[DFT (r2SCAN)] Nb2ReIr in Fm-3m: cell volume V = 259.4 Å³, number of atoms in the cell = 16
[DFT (r2SCAN)] Na2CoS2 in Ibam: cell volume V (20 atoms) = 404.4 Å³
[DFT-PBE] KNaO in P-62m: cell volume V (9 atoms) = 152.3 Å³
[PET-OMat-S (machine-learned potential)] Co3Ge2 in P-6m2: cell volume V = 65.03 Å³, number of atoms in the cell = 5
[DFT-PBEsol] Sc2Co2RhSn2 in Cm: cell volume V = 231.2 Å³, number of atoms in the cell = 14, volume per atom = 16.52 Å³
[DFT-PBE] H3B7O9 in R3: cell volume V (hexagonal axes, 57 atoms) = 1510 Å³, volume per atom = 26.49 Å³
[r2SCAN+U] K2CuMnF6 in Cmc21: cell volume V = 554.0 Å³, number of atoms in the cell = 40
[DFT-PBEsol] Zn2N in P42/mnm: cell volume V (6 atoms) = 75.04 Å³
[DFT (r2SCAN)] K2Li2HfSe4 in C2/m: cell volume V = 436.0 Å³, number of formula units Z = 2
[hybrid DFT (HSE06)] Ca2Ag2CuNi7 in Pm: cell volume V (Z = 1) = 170.4 Å³
[MACE-MPA-0+D3(BJ) (machine-learned potential)] YSeCl in Pmmn: cell volume V = 170.7 Å³, number of formula units Z = 2, volume per atom = 28.46 Å³
[PET-OMat-S (machine-learned potential)] Ag2HgSnS2Se2 in Cm: cell volume V (Z = 4) = 869.0 Å³
[r2SCAN+rVV10] NaTlCl2 in Fd-3m: cell volume V (64 atoms) = 1708 Å³, volume per atom = 26.68 Å³
[DFT-PBEsol] Zr4V4Sn3Ge in I4mm: cell volume V = 441.7 Å³, number of atoms in the cell = 24
[MACE-MPA-0 (machine-learned potential)] CdSnN2 in R3m: cell volume V (hexagonal axes, Z = 3) = 195.2 Å³
[EAM (force field)] ZrPd2Cu in I4/mmm (remark: doubtful: it relaxed to a cell whose proportions differ from the given one's by over 8%): cell volume V (8 atoms) = 128.5 Å³, volume per atom = 16.06 Å³